Calculated properties

Within r²SCAN+U+rVV10, Tl3Mn2GeCl9 (space group P-3m1) is found to have a cell volume (Z = 1) of 386.6 Å³ and a volume per atom of 25.77 Å³.
LiBaAs3P4 (space group P-1) was studied in r2SCAN, where its cell volume equals 481.5 Å³ and its number of atoms in the cell equals 18.
Within SevenNet-0 (machine-learned potential), In2B2O4SeS (space group Cm) is found to have a cell volume of 364.4 Å³, a number of formula units Z of 2 and a volume per atom of 18.22 Å³.
Within PET-OMat-S+D3(BJ) (machine-learned potential), cubic Ge3N4 (space group I-43d) is found to have a cell volume of 319.9 Å³, a number of formula units Z of 4 and a volume per atom of 11.43 Å³.
cubic Ag3O4Sb (space group P-43n) was studied in HISS, where its cell volume equals 249.8 Å³ and its number of formula units Z equals 2.
orthorhombic Al3AsGaP3 (space group Pmm2) was studied in PBEsol, where its cell volume equals 167.8 Å³ and its number of formula units Z equals 1.
skutterudite IrP3 was studied in PBEsol, where its cell volume equals 513.8 Å³ and its number of atoms in the cell equals 32.
Within AM05, tetragonal VWZr (space group P4/nmm) is found to have a cell volume of 99.61 Å³ and a number of atoms in the cell of 6.
trigonal PtTe2 (space group P-3m1) was studied in PET-OMAD-S (machine-learned potential), where its cell volume (3 atoms) equals 73.39 Å³.
tetragonal CoSn2 (space group I4/mcm) was studied in LDA, where its cell volume (12 atoms) equals 207.5 Å³.
Au2SnSb3 (space group R-3) was studied in r²SCAN+rVV10, where its cell volume (hexagonal axes, Z = 6) equals 895.7 Å³.
Within PBEsol, monoclinic Al2InN6Sc3 (space group Cm) is found to have a cell volume of 251.1 Å³, a number of atoms in the cell of 24 and a volume per atom of 10.46 Å³.
orthorhombic AsNaRh (space group Cmcm) was studied in r2SCAN, where its cell volume equals 225.5 Å³ and its number of formula units Z equals 4.
monoclinic NaO12Pu4 (space group C2/m) was studied in r2SCAN, where its cell volume equals 547.4 Å³ and its number of atoms in the cell equals 34.
Cs3Na2UCl9 (space group P-3m1) was studied in r²SCAN+U, where its cell volume equals 485.5 Å³ and its number of formula units Z equals 1.
tetragonal As2SZn4 (space group P4/mmm) was studied in PBE, where its cell volume (Z = 1) equals 139.2 Å³.